At the DFT-r2SCAN level, InGaAs2 (Cm) shows a mean In–neighbor distance (4 nearest neighbors) of 2.637 Å and a mean Ga–neighbor distance (4 nearest neighbors) of 2.465 Å.